Calculated properties

Within hybrid DFT (HSE06), W on Al's site in alpha-Al2O3 (R-3c) is found to have a transition level above valence band (-1/-3) of 7.80 eV and a transition level below conduction band (-1/-3) of 0.29 eV.
Within DFT (r2SCAN), a Ta_{Sn}-V_{Sn} pair in tetragonal rutile tin dioxide (remark: the host may rearrange around Ta_Sn–v_Sn(0); Ta_Sn–v_Sn can rearrange into a lower defect) is found to have a transition level above valence band (0/-2) of 0.92 eV.
Al on Mg's site in Mg6SeS5 (C2/m) (site 8j at 0.24 0.33 0.75) was studied in r2SCAN with HSE06 band edges, where its transition level above valence band (+1/0) equals 3.26 eV, its transition level below conduction band (+1/0) equals 0.28 eV, its transition level above valence band (0/-1) equals 3.38 eV and its transition level below conduction band (0/-1) equals 0.16 eV.
O_{i} in brannerite-type zinc metavanadate (C2/m) was studied in hybrid DFT (HSE06), where its transition level above valence band (+1/0) equals 1.39 eV, its transition level below conduction band (+1/0) equals 2.43 eV, its transition level above valence band (0/-2) equals 2.90 eV and its transition level below conduction band (0/-2) equals 0.92 eV.